Calculated properties

| Crystal | Symmetry | Functional | Cell volume V (hexagonal axes) [Å³] | Number of formula units Z |
|---|---|---|---|---|
| Ca2IrPt3 | R-3m | HSE | 330.7 | 3 |